Calculated properties

[DFT-r2SCAN] Li6O(PO4)Br [F-43m]: powder d = 0.12 pm/V, largest d with pump and harmonic polarised alike = 0.16 pm/V, refractive index = 1.653, Miller ratio = 0.022 pm/V